Computed values

Calculations on Fe₂ZrSc (Fm3̄m, cubic) with DFT (r2SCAN) yield an interband imaginary permittivity ε″ at 3 eV of 16 and an interband imaginary permittivity ε″ at 5 eV of 10.